Simulation summary

At the ωB97X level, Sr2Ca2Bi2Se (space group I4/mmm, #139) (at 2 GPa) shows a strong-absorption onset (α = 10 μm⁻¹) of 4.801 eV, a spectral reflectance at 589 nm of 17.15 %, a n at 589 nm of 2.414, an absorption index k at 589 nm of 0.000, a n at 193 nm of 2.810 and an absorption index k at 193 nm of 1.861.
At the r2SCAN level, CdPbSeTe (space group P4/nmm) (at 1 GPa) shows a strong-absorption onset (α = 10 μm⁻¹) of 1.536 eV, a n at 193 nm of 1.314 and an absorption index k at 193 nm of 1.689.